Within DFT-r2SCAN, tetragonal YScPt$_6$ (P4/mmm) is found to have a volume of 16.5 Å³/atom.
Within r²SCAN+SOC, hexagonal AuIn (P6$_3$/mmc) is found to have a volume of 22.1 Å³/atom.
orthorhombic MnPSe (Pmn2$_1$) was studied in DFT-PBEsol, where its volume equals 14.0 Å³/atom.
Within DFT-r2SCAN, CaLa2HfO6 (P21/c) is found to have a volume of 14.5 Å³/atom.
Ta6Mo5Mn (Immm) was studied in DFT-r2SCAN, where its volume equals 16.5 Å³/atom.
Within DFT-r2SCAN, cubic FrRbTiCl$_6$ (F$\bar{4}$3m) is found to have a volume of 30.3 Å³/atom.
Within DFT-HSE06, monoclinic Cd$_4$GeSiO$_8$ (P2/m) is found to have a volume of 11.2 Å³/atom.
Within r²SCAN+rVV10, trigonal SrHoInBr$_6$ (P$\bar{3}$1c) is found to have a volume of 36.6 Å³/atom.
Within DFT-HSE06, orthorhombic SrAu$_2$PdGe (Imm2) is found to have a volume of 21.3 Å³/atom.
Within rVV10, C4H4I2HgN2 (C2/c) is found to have a volume of 16.7 Å³/atom.
Within DFT-r2SCAN, cubic Ba$_2$ZrVS$_6$ (Fm$\bar{3}$m) is found to have a volume of 23.3 Å³/atom.
Within r²SCAN+rVV10, orthorhombic Co$_3$Sn$_3$As$_4$ (Pbca) is found to have a volume of 17.6 Å³/atom.